{"formula": "Cu3PSe2S2", "sg": "Pmn21", "case": "(010) surface, ending in Cu2S2 over CuPSe, from the bulk band edges", "xc": "r²SCAN", "surface ionization energy [eV]": 4.94}
{"formula": "lithiowodginite (LiTa3O8)", "case": "(110)-oriented surface, outermost layer O, subsurface O, from the bulk band edges", "xc": "HSE", "surface ionization energy [eV]": 10.17}